DFT results

1. LuVO4 (Cmcm): SevenNet-0 (machine-learned potential) unit-cell volume 352.9 Å³, number of formula units Z 4